Computed values

Calculations on hole carriers in ordered MgSe₀.₅S₀.₅ (space group R3̄m, no. 166) with r2SCAN + spin-orbit coupling yield a peak thermoelectric power factor per relaxation time at 600 K for a thermopower magnitude of 100 μV/K or more of 19 ×10¹⁰ W/(m K² s).
Calculations on holes in Hf2ZrGeO8 (space group I-42m) with r2SCAN + spin-orbit coupling yield a peak thermoelectric power factor per relaxation time at 300 K of 22 ×10¹⁰ W/(m K² s), a peak thermoelectric power factor per relaxation time at 600 K of 41 ×10¹⁰ W/(m K² s) and a peak thermoelectric power factor per relaxation time at 900 K of 44 ×10¹⁰ W/(m K² s).
Calculations on hole carriers in CuSrTeF (space group P4/nmm, no. 129) with HSE06 + spin-orbit coupling yield a peak thermoelectric power factor per relaxation time at 600 K for a thermopower magnitude of 100 μV/K or more of 16 ×10¹⁰ W/(m K² s).
Calculations on holes in Bi2SeS2 (space group R-3m) with r2SCAN + spin-orbit coupling (remark: The undoped crystal's own electrons and holes change the coefficient by 10 μV/K or more up to 10¹⁹ per cm³ at 600 K and up to 10²⁰ at 900 K, and the second set's often at heavier doping and lower temperature too. Those values, of which some even have their sign reversed, hang on the gap, and on giving electrons and holes the same relaxation time. r2SCAN usually makes a gap too narrow. HSE06 gives these bands a gap of 0.62 eV) yield a peak thermoelectric power factor per relaxation time at 300 K of 27 ×10¹⁰ W/(m K² s), a peak thermoelectric power factor per relaxation time at 600 K of 59 ×10¹⁰ W/(m K² s) and a peak thermoelectric power factor per relaxation time at 900 K of 91 ×10¹⁰ W/(m K² s).
With r2SCAN + spin-orbit coupling, we obtain for negative charge carriers (e⁻) in Cs₆OCl₄ (space group R3̄c, no. 167) a peak thermoelectric power factor per relaxation time at 300 K of 2.7 ×10¹⁰ W/(m K² s), a peak thermoelectric power factor per relaxation time at 600 K of 7.3 ×10¹⁰ W/(m K² s) and a peak thermoelectric power factor per relaxation time at 900 K of 12 ×10¹⁰ W/(m K² s).
Calculations on hole carriers in ordered GeTe₀.₈S₀.₂ (space group Imm2, no. 44) with r2SCAN + spin-orbit coupling (remark: The undoped crystal's own electrons and holes change the coefficient by 10 μV/K or more up to 10¹⁹ per cm³ at 600 K and up to 10¹⁹ at 900 K, and the second set's often at heavier doping and lower temperature too. Those values hang on the gap, and on giving electrons and holes the same relaxation time. r2SCAN usually makes a gap too narrow. HSE06 gives these bands a gap of 0.47 eV) yield a peak thermoelectric power factor per relaxation time at 300 K of 15 ×10¹⁰ W/(m K² s), a peak thermoelectric power factor per relaxation time at 600 K of 48 ×10¹⁰ W/(m K² s) and a peak thermoelectric power factor per relaxation time at 900 K of 88 ×10¹⁰ W/(m K² s).
With HSE06 + spin-orbit coupling, we obtain for negative charge carriers (e⁻) in orthorhombic KSCN a peak thermoelectric power factor per relaxation time at 300 K for a thermopower magnitude of 100 μV/K or more of 11 ×10¹⁰ W/(m K² s).
Calculations on negative charge carriers (e⁻) in ordered Ba₀.₈Ca₀.₂F₂ (space group I4/m, no. 87) with r2SCAN + spin-orbit coupling yield a peak thermoelectric power factor per relaxation time at 300 K of 4.1 ×10¹⁰ W/(m K² s), a peak thermoelectric power factor per relaxation time at 600 K of 11 ×10¹⁰ W/(m K² s) and a peak thermoelectric power factor per relaxation time at 900 K of 18 ×10¹⁰ W/(m K² s).
Calculations on electrons in SmB3O6 (space group C2/c) with HSE06 yield a peak thermoelectric power factor per relaxation time at 300 K of 20 ×10¹⁰ W/(m K² s), a peak thermoelectric power factor per relaxation time at 600 K of 33 ×10¹⁰ W/(m K² s) and a peak thermoelectric power factor per relaxation time at 900 K of 40 ×10¹⁰ W/(m K² s).
Calculations on negative charge carriers (e⁻) in AlInS₃ (space group Cmc2₁, no. 36) with r2SCAN + spin-orbit coupling yield a peak thermoelectric power factor per relaxation time at 300 K for a thermopower magnitude of 100 μV/K or more of 3.2 ×10¹⁰ W/(m K² s).
Calculations on hole carriers in Sn₆SiO₈ (space group F4̄3m, no. 216) with r2SCAN + spin-orbit coupling yield a peak thermoelectric power factor per relaxation time at 300 K of 26 ×10¹⁰ W/(m K² s), a peak thermoelectric power factor per relaxation time at 600 K of 36 ×10¹⁰ W/(m K² s) and a peak thermoelectric power factor per relaxation time at 900 K of 40 ×10¹⁰ W/(m K² s).
Calculations on hole carriers in InBi₃Se₆ (space group R3m, no. 160) with r2SCAN + spin-orbit coupling (remark: The undoped crystal's own electrons and holes change the coefficient by 10 μV/K or more up to 10¹⁸ per cm³ at 300 K, up to 10¹⁹ at 600 K and up to 10²⁰ at 900 K, and the second set's often at heavier doping and lower temperature too. Those values, of which some even have their sign reversed, hang on the gap, and on giving electrons and holes the same relaxation time. r2SCAN usually makes a gap too narrow. HSE06 gives these bands a gap of 0.29 eV) yield a peak thermoelectric power factor per relaxation time at 300 K of 6.8 ×10¹⁰ W/(m K² s) and a peak thermoelectric power factor per relaxation time at 600 K of 16 ×10¹⁰ W/(m K² s).
Calculations on negative charge carriers (e⁻) in β-Ga₂Se₃ with HSE06 + spin-orbit coupling yield a peak thermoelectric power factor per relaxation time at 300 K of 6.2 ×10¹⁰ W/(m K² s), a peak thermoelectric power factor per relaxation time at 600 K of 19 ×10¹⁰ W/(m K² s) and a peak thermoelectric power factor per relaxation time at 900 K of 35 ×10¹⁰ W/(m K² s).
Calculations on electrons in Cu2In2Te3S (space group C2) with HSE06 + spin-orbit coupling yield a peak thermoelectric power factor per relaxation time at 300 K of 3.6 ×10¹⁰ W/(m K² s), a peak thermoelectric power factor per relaxation time at 600 K of 12 ×10¹⁰ W/(m K² s) and a peak thermoelectric power factor per relaxation time at 900 K of 24 ×10¹⁰ W/(m K² s).
With HSE06 + spin-orbit coupling, we obtain for negative charge carriers (e⁻) in Y₂Se₃ (space group C2/m, no. 12) a peak thermoelectric power factor per relaxation time at 300 K of 10 ×10¹⁰ W/(m K² s), a peak thermoelectric power factor per relaxation time at 600 K of 28 ×10¹⁰ W/(m K² s) and a peak thermoelectric power factor per relaxation time at 900 K of 45 ×10¹⁰ W/(m K² s).
With HSE06 + spin-orbit coupling, we obtain for electrons in Ca2W3O8 (space group Cm) a peak thermoelectric power factor per relaxation time at 300 K of 17 ×10¹⁰ W/(m K² s), a peak thermoelectric power factor per relaxation time at 600 K of 24 ×10¹⁰ W/(m K² s) and a peak thermoelectric power factor per relaxation time at 900 K of 26 ×10¹⁰ W/(m K² s).